Simulation summary

Hg2Tl6Te3 (P-1, No. 2)
functional: r²SCAN+rVV10
ε1 at 633 nm: 11
optical dielectric constant (imaginary part, 633 nm): 28

CuGe64 (R-3m, No. 166)
functional: DFT (r2SCAN)
net magnetic moment μ: 0.0 Bohr magnetons per atom

tetragonal niobium oxyphosphate, 300 K
functional: DFT (r2SCAN)
percentage ratio of third-order to harmonic forces under classical thermal sampling: 13
four-phonon share of heat-carrying phonon scattering in per cent: 13
tunnelling contribution as a percentage of thermal conductivity: 3

ScSbSe3 (P21/m, No. 11)
functional: DD-r²SCANH
calculated bandgap energy: 1.2 eV

Co3IrGeSi3 (R3, No. 146)
functional: DFT (r2SCAN)
mean atomic volume: 12 Å³ per atom

TlCoUS3 (Cmcm, No. 63), 300 K
functional: DFT (r2SCAN)
lattice component of thermal conductivity (κl): 0.98 W/(m K)
isotopically pure lattice thermal conductivity: 0.99 W/(m K)
polycrystalline lattice thermal conductivity (100 nm grain size): 0.90 W/(m K)
lattice heat diffusivity: 0.61 mm²/s
volumetric specific heat at constant volume: 1.62 MJ/(m³ K)
Cv-weighted anharmonic phonon linewidth as % of frequency: 6.8

Ca2PdO4 (Pbam, No. 55), palladium vacancy
functional: r²SCAN with HSE06 band edges
remark: further charges may be stable
charge-state transition level (0/−) referenced to the VBM: 0.51 eV
charge-state transition level (0/−) under the CBM: 1.93 eV
charge-state transition level (−/2−) referenced to the VBM: 1.65 eV
charge-state transition level (−/2−) under the CBM: 0.79 eV
charge-state transition level (2−/3−) referenced to the VBM: 1.97 eV
charge-state transition level (2−/3−) under the CBM: 0.47 eV

La3GaSe6 (Cmc21, No. 36)
functional: r²SCAN+rVV10
bulk elastic modulus: 53 GPa

Tl8I4Br3F (C2/m, No. 12)
functional: r²SCAN+rVV10
convex hull distance ΔE_hull: 60 meV per atom
atomization energy per atom: 2.77 eV/atom
ρ: 6.80 g/cm^3
spin-orbit-corrected formation energy per atom: -0.813 eV/atom

LaNiZnSn2 (P4/nmm, No. 129)
functional: DFT (r2SCAN)
La 5d projected DOS at the Fermi level (states/eV per La atom): 0.47
La 4f projected DOS at the Fermi level (states/eV per La atom): 0.10
Ni 3d projected DOS at the Fermi level (states/eV per Ni atom): 0.44
Zn 3d projected DOS at the Fermi level (states/eV per Zn atom): 0.009
Sn 5s projected DOS at the Fermi level (states/eV per Sn atom): 0.032
Sn 5p projected DOS at the Fermi level (states/eV per Sn atom): 0.28

CaRh2Zn3 (P6/mmm, No. 191)
functional: DFT (r2SCAN)
electron occupation of the 4d subshell per rhodium atom: 8.9
occupied Rh 4d band center relative to the Fermi level: -2.03 eV
electron occupation of the 3d subshell per zinc atom: 10
occupied Zn 3d band center relative to the Fermi level: -7.14 eV

RbScO2 (P63/mmc, No. 194), -1% [1-100] uniaxial strain
functional: PET-OMAD-S (machine-learned potential)
frequency of the lowest Γ-point optical mode (negative values denote imaginary frequencies): 68.06 cm-1